DFT results

zinc aluminum oxide Zn3Al4O9 [P-1, triclinic]
functional: DFT-HSE06
calculated E_gap: 4.9 eV

barium lanthanum copper sulfide BaLaCuS3 [Pnma, orthorhombic]
functional: DFT-r2SCAN
dω/dP of the highest-frequency phonon: 4.7 cm-1/GPa
Grüneisen parameter γi of the highest-wavenumber mode: 1.06
minimum mode Grüneisen parameter for frequencies at or above 50 cm-1: 1.06
bulk modulus: 65 GPa

Sm-Zr-Sn compound SmZrSn [I4/mmm, tetragonal]
functional: DFT-r2SCAN
shear modulus μ: 40 GPa
Young's modulus: 101 GPa

barium aluminum sulfide Ba3Al2S6 [C2/c, monoclinic], p-type carriers
functional: r2SCAN + spin-orbit coupling
300 K Seebeck coefficient when doped to 1e+18 carriers per cubic centimeter: 570 uV/K
300 K Seebeck coefficient when doped to 1e+19 carriers per cubic centimeter: 373 uV/K
300 K Seebeck coefficient when doped to 1e+20 carriers per cubic centimeter: 190 uV/K
300 K Seebeck coefficient when doped to 1e+21 carriers per cubic centimeter: 60 uV/K

calcium manganese silicide Ca2MnSi2 [C2/m, monoclinic]
functional: DFT-r2SCAN
mean net atomic charge of Ca from Bader analysis: 1.34 e
mean net atomic charge of Mn from Bader analysis: 0.27 e
mean net atomic charge of Si from Bader analysis: -1.48 e

rubidium potassium plutonium chloride RbKPuCl6 [Cc, monoclinic]
functional: r2SCAN+U
saturation magnetisation μ_0M_s: 0.17 T

Sc-Ti-Ir compound ScTiIr2 [P4/mmm, tetragonal]
functional: DFT-r2SCAN
⟨ε2^inter⟩ (800–2500 nm): 18

terbium nickel antimonide TbNiSb2 [P4/nmm, tetragonal]
functional: DFT-r2SCAN
reflectance dip wavelength: 560 nm
reflectance at the dip: 41 %

potassium plutonium chloride K3PuCl6 [R-3, rhombohedral]
functional: r2SCAN+U
principal EFG component Vzz at the K site: -0.65 ×10²¹ V/m²
ηQ(K): 0.14
magnitude of CQ(K): 0.941 MHz
highest ν_NQR(K): 0.472 MHz

bismuth scandium oxide BiScO4 [Cmmm, orthorhombic], Sn atom occupying a Bi lattice site (SnBi), assuming phase equilibrium with the bulk decomposition products
functional: r2SCAN with HSE06 band edges
remark: further charges may be stable
defect formation energy E^f for a mid-gap Fermi level: 1.21 eV

Fe-Rh-Pt compound Fe6RhPt5 [Immm, orthorhombic]
functional: DFT-r2SCAN
n(Fe 3d) per atom summed over filled states: 6.5
occupied Fe 3d band centre relative to EF: -3.35 eV
n(Rh 4d) per atom summed over filled states: 8.4
occupied Rh 4d band centre relative to EF: -2.63 eV
n(Pt 5d) per atom summed over filled states: 9.0
occupied Pt 5d band centre relative to EF: -3.79 eV

strontium calcium oxide Sr5CaO6 [C2/m, monoclinic], electrons as charge carriers
functional: r2SCAN + spin-orbit coupling
600 K Seebeck coefficient when doped to 1e+18 carriers per cubic centimeter: -610 uV/K
600 K Seebeck coefficient when doped to 1e+19 carriers per cubic centimeter: -412 uV/K
600 K Seebeck coefficient when doped to 1e+20 carriers per cubic centimeter: -220 uV/K
600 K Seebeck coefficient when doped to 1e+21 carriers per cubic centimeter: -68 uV/K

huntite-type YSc3(BO3)4
functional: DFT-r2SCAN
calculated E_gap: 5.1 eV

Nb-Ru-Sn compound NbRu4Sn3 [I4/mmm, tetragonal]
functional: DFT-r2SCAN
magnetic moment on the ruthenium atom: 0.24 Bohr magnetons

BaLaFeTaO6 [I-4, tetragonal], uniaxial strain ∥ [100]: -1.6%
functional: DFT-PBEsol
net magnetization: 0.4 μ_B/atom

GaSbO4 [P21/c]
functional: DFT-r2SCAN
ΔHf: -1.8 eV per atom

Ca-Ag-Al compound CaAg10Al2 [Fmmm, orthorhombic]
functional: DFT-r2SCAN
ħω_p (intraband, unscreened): 5.39 eV
smallest principal value of unscreened ħω_p: 5.16 eV
ħω of the lowest plasmon: 7.49 eV
plasmonic FOM (−Re ε/Im ε) at 633 nm: 1.6
percentage of solar radiation absorbed by an opaque slab: 21 %
visible light transmittance of a 10 nm film: 33 %

magnesium iron tantalum oxide Mg2FeTaO6 [R3, rhombohedral]
functional: r2SCAN+U
C11: 322 GPa
C12: 132 GPa
C13: 105 GPa
C33: 290 GPa
C44: 83.3 GPa
C14: 15.5 GPa

BaLa2Ge2S8 [Cc, monoclinic]
functional: r2SCAN+rVV10 and r2SCAN
dominant Raman mode frequency: 358 cm-1
area percentage of the strongest Raman peak: 30
differential Raman cross section per unit volume of the strongest line: 830 ×10⁻⁹ per cm per sr
total Raman scattering efficiency: 2800 ×10⁻⁹ per cm per sr
average high-frequency dielectric constant ε∞: 5.24

NaBr·2H2O [P21/c]
functional: r2SCAN+rVV10
gravimetric heat capacity at constant volume (298 K): 0.897 kJ/(kg K)

cesium rhodium fluoride Cs2RhF6 [I4/mmm, tetragonal]
functional: DFT-r2SCAN
formation energy relative to the convex hull: 0.0 meV atom⁻¹
cohesion energy: 3.82 eV per atom
mass density: 4.38 g/cm3

C12H12N2O3S [P-1, triclinic]
functional: r2SCAN+rVV10
mean net atomic charge of C from Bader analysis: 0.17 e
mean net atomic charge of H from Bader analysis: 0.07 e
mean net atomic charge of O from Bader analysis: -0.71 e
mean net atomic charge of N from Bader analysis: -0.44 e
mean net atomic charge of S from Bader analysis: 0.11 e

Li11GeAs5 [Cm, monoclinic]
functional: DFT-HSE06
calculated lowest direct bandgap: 0.19 eV
calculated fundamental gap including spin–orbit effects: 0.19 eV
calculated minimum direct band gap with spin-orbit coupling: 0.19 eV

Mo-Ga-Al compound Mo2Ga4Al3 [C2/m, monoclinic]
functional: DFT-r2SCAN
n(Al 3p) per atom summed over filled states: 1.9
occupied Al 3p band centre relative to EF: -4.95 eV